Calculated properties

We ran r2SCAN meta-GGA on the AlSc<sub>3</sub>O(100) surface (space group Pm-3m) (terminated by Sc<sub>2</sub>O over ScAl and, on the other side, terminated by ScAl over Sc<sub>2</sub>O) and found that its average surface energy is 1.31 J m⁻² and its mean tensile surface stress averaged over in-plane directions is 2.1 N/m. We ran r2SCAN meta-GGA on the Sn<sub>3</sub>Sc<sub>5</sub>Si(0001) surface (space group P6<sub>3</sub>/mcm) (terminated by Sc<sub>3</sub>Sn<sub>3</sub> over Sc<sub>2</sub>Si and, on the other side, terminated by Sc<sub>2</sub>Si over Sc<sub>3</sub>Sn<sub>3</sub>) and found that its average surface energy is 1.30 J m⁻² and its mean tensile surface stress averaged over in-plane directions is 0.4 N/m.